Simulation summary

We ran SevenNet-l3i5 (machine-learned potential) on tungsten platinum silicide (WPtSi) (Amm2, no. 38) (remark: doubtful: it relaxed to a cell whose proportions differ from the given one's by over 8%) and found that its volume of the unit cell (24 atoms) is 363.2 Å³.
We ran r2SCAN on Ge₃SnTe₄ (Pmmm, no. 47) and found that its volume of the unit cell is 224.3 Å³ and its number of atoms in the cell is 8.
When tungsten manganese boride (WMn₃B₄) (Cm, no. 8) is calculated with PBE, the volume of the unit cell (16 atoms) is 142.2 Å³.
We ran MS1 on Ti2CSi (Pmn21) and found that its volume of the unit cell is 99.04 Å³ and its number of formula units Z is 2.
We ran PBEsol on barium zirconium lead oxide (Ba₂ZrPbO₆) (Fm3̄m, no. 225) and found that its volume of the unit cell (Z = 4) is 602.6 Å³ and its volume per atom is 15.06 Å³.
We ran r2SCAN+rVV10 on Br₂Cs₂O₄Os (P1, no. 1) and found that its volume of the unit cell is 267.4 Å³ and its number of atoms in the cell is 9.
We ran rVV10 on molybdenum rhenium selenide (MoReSe₄) (P6̄m2, no. 187) and found that its volume of the unit cell (6 atoms) is 127.9 Å³.
We ran r2SCAN+U on manganese scandium tungsten oxide (Mn₂ScWO₆) (P1, no. 1) and found that its volume of the unit cell is 115.4 Å³ and its number of formula units Z is 1.
We ran r2SCAN+rVV10 on potassium scandium chromium telluride (K₃Sc₃CrTe₈) (R3̄m, no. 166) and found that its volume of the unit cell (hexagonal axes) is 1474 Å³, its number of atoms in the cell is 45 and its volume per atom is 32.76 Å³.
When BaGeS₃ (C2/m, no. 12) is calculated with r2SCAN+rVV10, the volume of the unit cell is 516.2 Å³ and the number of atoms in the cell is 20.
When Cd₅SeTe₄ (I4̄, no. 82) is calculated with MACE-MPA-0 (machine-learned potential), the volume of the unit cell (20 atoms) is 706.1 Å³.
We ran r2SCAN on the Mo-Cr compound Mo₄Cr (I4/m, no. 87) and found that its volume of the unit cell is 148.5 Å³ and its number of formula units Z is 2.
We ran revTPSS on lanthanum bismuth aluminum oxide (LaBiAl₂O₆) (P3̄m1, no. 164) and found that its volume of the unit cell is 133.1 Å³ and its number of atoms in the cell is 10.
When delafossite CuLaO₂ is calculated with r2SCAN, the volume of the unit cell (hexagonal axes, Z = 3) is 217.0 Å³ and the volume per atom is 18.08 Å³.
When plutonium palladium silicide (PuPd₂Si₂) (I4/mmm, no. 139) is calculated with r2SCAN, the volume of the unit cell (10 atoms) is 172.6 Å³.
We ran PET-MAD-S 1.6 (machine-learned potential) on the W-Ru-Al compound WRu₃Al₂ (P4/mmm, no. 123) and found that its volume of the unit cell (Z = 1) is 82.88 Å³ and its volume per atom is 13.81 Å³.
When vanadium iridium phosphide (VIrP) (Pnma, no. 62) is calculated with r2SCAN, the volume of the unit cell is 162.1 Å³, the number of formula units Z is 4 and the volume per atom is 13.51 Å³.
When beryllium selenide (BeSe₂) (Pnnm, no. 58) is calculated with HSE06, the volume of the unit cell (6 atoms) is 104.9 Å³.
We ran PET-MAD-S 1.6 (machine-learned potential) on Ge₃PbSi₂ (F222, no. 22) and found that its volume of the unit cell is 589.5 Å³ and its number of atoms in the cell is 24.
When the Ba-Ga-Sn compound Ba₂GaSn₄ (P2₁/m, no. 11) is calculated with r2SCAN, the volume of the unit cell is 483.4 Å³ and the number of atoms in the cell is 14.
We ran PBEsol on EuHfKNbO₆ (F4̄3m, no. 216) and found that its volume of the unit cell (40 atoms) is 528.7 Å³.
We ran r2SCAN on lutetium nickel carbide (Lu₄Ni₂C₅) (Pmm2, no. 25) and found that its volume of the unit cell is 144.8 Å³ and its number of atoms in the cell is 11.
We ran LDA on pyrochlore Hf₂La₂O₇ (Fd3̄m, no. 227) and found that its volume of the unit cell (Z = 8) is 1199 Å³.
We ran PET-OMat-S (machine-learned potential) on the Mn-Ir compound MnIr₃ (P4/mmm, no. 123) (remark: not the ground state) and found that its volume of the unit cell is 55.69 Å³ and its number of formula units Z is 1.
When yttrium hafnium nitride (YHf₂N₃) (P3̄m1, no. 164) is calculated with r2SCAN, the volume of the unit cell is 74.54 Å³ and the number of atoms in the cell is 6.
We ran r2SCAN on barium cobalt silicide (BaCo₂Si₂) (I4/mmm, no. 139) and found that its volume of the unit cell is 188.3 Å³ and its number of atoms in the cell is 10.
When Cl₄HgO₂Y₂ (P2₁, no. 4) is calculated with r2SCAN, the volume of the unit cell is 415.8 Å³ and the number of formula units Z is 2.
When GeMg₂O₄ (I4̄2d, no. 122) is calculated with r2SCAN, the volume of the unit cell (28 atoms) is 338.5 Å³.
We ran r2SCAN on the Co-Cu-Ni compound Co₃CuNi₄ (Cm, no. 8) and found that its volume of the unit cell is 171.6 Å³ and its number of atoms in the cell is 16.
When Be₃STe₃Zn (Ima2, no. 46) is calculated with r2SCAN, the volume of the unit cell is 699.3 Å³, the number of formula units Z is 4 and the volume per atom is 21.85 Å³.
We ran PBEsol on nickel cobalt germanide (Ni₃Co₄Ge₂) (P3̄m1, no. 164) and found that its volume of the unit cell (9 atoms) is 98.07 Å³ and its volume per atom is 10.90 Å³.
When Nb3Al4 (Immm) is calculated with SevenNet-0 (machine-learned potential) (remark: doubtful: it relaxed to a cell whose proportions differ from the given one's by over 8%), the volume of the unit cell is 235.3 Å³ and the number of formula units Z is 2.